DFT results

At the PET-OMAD-S (machine-learned potential) level, VRhZn (P4/nmm, no. 129) shows a unit cell volume (Z = 2) of 79.31 Å³. At the DFT-r2SCAN level, Fe9Ga (P4/m) shows a conventional cell volume of 118.7 Å³ and a number of formula units Z of 1. At the r²SCAN+U level, NaCoScCl₆ (P-31c, no. 163) shows a unit cell volume (Z = 2) of 430.0 Å³. At the DFT-PBEsol level, Ti₃NbSi₂ (Fmm2, no. 42) shows a cell volume V (Z = 4) of 367.8 Å³. At the DFT-r2SCAN level, SrAgAuGe (Pmm2) shows a conventional cell volume of 1851 Å³, a number of formula units Z of 20 and a volume per atom of 23.14 Å³. According to r²SCAN+SOC, TiPdRhGa (I-4m2, no. 119) has a volume of the conventional unit cell (Z = 2) of 115.0 Å³. According to DFT-r2SCAN, Y8PtAu2 (C2/m) has a cell volume V (Z = 2) of 597.3 Å³ and a volume per atom of 27.15 Å³. According to PET-MAD-S 1.6+D3(BJ) (machine-learned potential), SrTiF6 (R-3m) has a unit cell volume (hexagonal axes) of 305.7 Å³ and a number of formula units Z of 3. At the DFT-PBE level, Li₂MnOTe (P4/mmm, no. 123) shows a unit cell volume of 73.25 Å³ and a number of atoms in the cell of 5. According to DFT-r2SCAN, SrGaOsO₆ (P312, no. 149) has a unit cell volume of 122.0 Å³ and a number of formula units Z of 1. At the r²SCAN+rVV10 level, CsInPo₂ (I4/mcm, no. 140) shows a volume of the unit cell of 657.3 Å³, a number of atoms in the cell of 16 and a volume per atom of 41.08 Å³. At the DFT-r2SCAN level, MgZn (P213) shows a volume of the conventional unit cell of 144.8 Å³ and a number of formula units Z of 4. According to DFT-r2SCAN, wurtzite ZnTe (P63mc) has a cell volume of 114.3 Å³ and a number of formula units Z of 2. According to DFT-r2SCAN, Ta₄Si (Ccce, no. 68) has a conventional cell volume (Z = 8) of 686.4 Å³. At the DFT-PBE level, Ta₂NbWO₈ (P2/m, no. 10) shows a cell volume V of 142.1 Å³ and a number of atoms in the cell of 12. At the CHGNet 0.3.0 (machine-learned potential) level, B2 HfPt (Pm-3m) shows a unit cell volume (Z = 1) of 36.94 Å³.